[r²SCAN] KGeON (Pca21): electron effective mass = 0.37 m_0
[HSE06] MgAl2ZrN4 (R-3m): calculated VBM–CBM gap = 2.72 eV
[HSE06] Ru2SbAsS2 (P21): density = 7.500 g cm⁻³, average nearest-neighbor distance ⟨d_NN⟩ = 2.356 Å, unit-cell parameter a = 6.041 Å, lattice parameter b = 6.032 Å, unit cell dimension c = 6.091 Å, cell angle beta (conventional cell) = 112.5 deg
[r²SCAN] Ca2Ag3Ga4Al (P-4m2): magnitude of e²qQ/h at the Al site = 3.09 MHz, highest ν_NQR(Al) = 0.927 MHz